Formula  Space group  Method  Remark  Result
rhombohedral BaSb2B2O7  R32  DFT (PBEsol)  -  volume of the unit cell (hexagonal axes, Z = 3) 491.6 Å³; volume per atom 13.66 Å³
SrAl2B28  P1  DFT (r2SCAN)  -  volume of the unit cell 503.4 Å³; number of atoms in the cell 62
monoclinic Sc4Ti2Ge3C3  C2/c  DFT (r2SCAN)  -  volume of the unit cell (Z = 4) 737.8 Å³
orthorhombic Ti5Fe4In2  Cmmm  DFT (r2SCAN)  -  volume of the unit cell 344.1 Å³; number of atoms in the cell 22; volume per atom 15.64 Å³
rhombohedral LaZnGa2AlP4O  R3m  hybrid DFT (HSE06)  -  volume of the unit cell (hexagonal axes) 597.0 Å³; number of formula units Z 3; volume per atom 19.90 Å³
rhombohedral Ba2SrUO6  R-3  DFT (PBEsol)  -  volume of the unit cell (hexagonal axes, 30 atoms) 511.4 Å³
orthorhombic LiAuO2  Cmcm  hybrid DFT (HSE06)  -  volume of the unit cell (16 atoms) 207.7 Å³
orthorhombic CoNiCu  Imm2  DFT (PBEsol)  -  volume of the unit cell 64.20 Å³; number of atoms in the cell 6
h-TiAl2  -  DFT (r2SCAN)  -  volume of the unit cell (Z = 4) 188.6 Å³; volume per atom 15.72 Å³
Ca3Si2P2N8  P-4  DFT (r2SCAN)  -  volume of the unit cell (15 atoms) 183.8 Å³
cubic GaFe  Pm-3m  DFT (r2SCAN)  doubtful: it relaxed to a cell whose proportions differ from the given one's by over 8%  volume of the unit cell (Z = 1) 25.71 Å³
cubic BaCoAl8  Fm-3m  DFT (PBE)  -  volume of the unit cell (Z = 4) 815.6 Å³; volume per atom 20.39 Å³
hexagonal ReC2  P63/mmc  DFT (LDA)  -  volume of the unit cell (Z = 2) 55.27 Å³
BaPt4Ge4  I4/m  DFT (r2SCAN)  -  volume of the unit cell 364.0 Å³; number of atoms in the cell 18; volume per atom 20.22 Å³
orthorhombic CsTlCu2F4  I222  DFT (PBEsol)  -  volume of the unit cell 314.6 Å³; number of formula units Z 2
tetragonal HfTaSe  P4/nmm  r2SCAN+rVV10  -  volume of the unit cell (Z = 2) 119.2 Å³